HfZr2O6 (space group P-3m1) was studied in PBEsol, where its unit cell volume (9 atoms) equals 97.29 Å³ and its volume per atom equals 10.81 Å³. CsScSnCl6 (space group P312) was studied in r2SCAN+rVV10, where its unit cell volume equals 313.7 Å³ and its number of formula units Z equals 1. Within PBEsol, HfZrC (space group P3m1) is found to have a unit cell volume of 49.42 Å³, a number of formula units Z of 1 and a volume per atom of 16.47 Å³. Cs2PbSnBr2Cl4 (space group I4/mmm) was studied in PET-MAD-S 1.6 (machine-learned potential), where its volume of the conventional unit cell (Z = 2) equals 744.6 Å³.